- FeC₆H₂O₄N₂·2H₂O (P1̄): r²SCAN+rVV10 energy above the convex hull 147 meV per atom, energy of cohesion 5.08 eV/atom, ρ 2.24 g/cc